First-principles data

wurtzite ZnS / DFT-PBE / unit-cell volume 80.71 Å³ / number of atoms in the cell 4
IrGeBi₃Br₂ [Cm] / DFT-PBE / cell volume V (28 atoms) 962.4 Å³
Pd₈Co [I4/mmm] / DFT (r2SCAN) / volume of the conventional unit cell 263.3 Å³ / number of formula units Z 2 / volume per atom 14.63 Å³
ZrHfPbBaO₆ [Cm] / MACE-MPA-0+D3(BJ) (machine-learned potential) / unit-cell volume 291.4 Å³ / number of formula units Z 2 / volume per atom 14.57 Å³